TaAlO4 (space group I-4m2) / DFT-PBEsol / volume of the unit cell (Z = 2) 137.7 Å³
4H-SiC (space group P63mc) / MS1 / volume of the conventional unit cell (Z = 4) 83.21 Å³
Mg5TiZr4 (space group P4/mmm) / DFT-PBEsol / cell volume V (10 atoms) 206.7 Å³
RhMgTlI6 (space group P312) / DFT-r2SCAN / conventional cell volume (9 atoms) 348.4 Å³ / volume per atom 38.71 Å³
Al2Y4O (space group I4/mmm) / DFT-r2SCAN / unit cell volume 337.5 Å³ / number of atoms in the cell 14
Ta3W (space group P4/mmm) / LAK / unit-cell volume (Z = 1) 72.60 Å³ / volume per atom 18.15 Å³
Re4S5Se3 (space group P3m1) / PBE+D3(BJ) / unit cell volume 210.6 Å³ / number of formula units Z 1
Ga2Co2Lu (space group I4/mmm) / PET-OMat-S (machine-learned potential) / conventional cell volume 158.4 Å³ / number of atoms in the cell 10
WK2F7 (space group C2/c) / r2SCAN+U / unit cell volume 658.4 Å³ / number of formula units Z 4
Na2MoO4 (space group Fd-3m) / vdW-DF2 / unit-cell volume (Z = 8) 786.2 Å³
GeSe (space group R-3m) / rVV10 / unit-cell volume (hexagonal axes) 303.6 Å³ / number of atoms in the cell 12
beta-Li2TiO3 (space group C2/c) / DFT-HSE06 / unit cell volume 421.0 Å³ / number of atoms in the cell 48
Zr2SSe3 (space group P3m1) / GFN1-xTB (tight binding) (remark: doubtful: it relaxed to a cell whose proportions differ from the given one's by over 8%) / volume of the conventional unit cell 277.4 Å³ / number of formula units Z 2
ScAg4Y3S8 (space group R-3m) / r2SCAN+rVV10 / volume of the conventional unit cell (hexagonal axes) 990.7 Å³ / number of atoms in the cell 48
InPd3 (space group Fmmm) / LAK / unit cell volume (16 atoms) 278.6 Å³
Ra2InPaO6 (space group Fm-3m) / DFT-r2SCAN / unit-cell volume (40 atoms) 660.8 Å³
MoDyO4Br (space group P-1) / r2SCAN+rVV10 / unit cell volume (Z = 4) 480.2 Å³ / volume per atom 17.15 Å³
Mo2TlF7 (space group Fm-3m) / r2SCAN+U / conventional cell volume (40 atoms) 568.0 Å³
In4Ag5Ni (space group C2/m) / DFT-r2SCAN / conventional cell volume 411.1 Å³ / number of formula units Z 2
BiPb2Br (space group R-3m) / DFT-PBEsol / unit-cell volume (hexagonal axes, Z = 3) 400.0 Å³ / volume per atom 33.33 Å³
Fe2SiSe4 (space group I-42m) / DFT-r2SCAN / unit cell volume 364.7 Å³ / number of atoms in the cell 14
MgSrLi5N3 (space group R3m) / DFT-r2SCAN / volume of the conventional unit cell (hexagonal axes, 30 atoms) 324.3 Å³
In2NiIr2Hf3Mg (space group Amm2) / r2SCAN+rVV10 / conventional cell volume (Z = 2) 319.1 Å³
BaTiN2 (space group P4/nmm) / DFT-PBEsol / unit cell volume (8 atoms) 124.4 Å³
YNiIn6 (space group P4/mmm) / DFT-r2SCAN / cell volume 189.1 Å³ / number of formula units Z 1
RhAu5Zn6 (space group Immm) / DFT-r2SCAN / cell volume V (Z = 2) 365.0 Å³
Mn2HoBaO6 (space group P4/mmm) / DFT-r2SCAN / conventional cell volume (10 atoms) 114.0 Å³
BiInO2 (space group P63/mmc) / BEEF-vdW / cell volume 141.3 Å³ / number of formula units Z 2
HgAg2SiSeTe3 (space group Cm) / DFT-HSE06 / unit cell volume (Z = 2) 484.5 Å³ / volume per atom 30.28 Å³
Rb2In2B2P4O18H2 (space group P-1) / DFT-r2SCAN / unit cell volume 373.5 Å³ / number of atoms in the cell 30 / volume per atom 12.45 Å³
CdAlHg6Ca8 (space group Cmmm) / DFT-r2SCAN / volume of the unit cell 852.1 Å³ / number of formula units Z 2
Zr3InN2 (space group P63/mmc) / DFT-PBEsol / unit cell volume 183.0 Å³ / number of atoms in the cell 12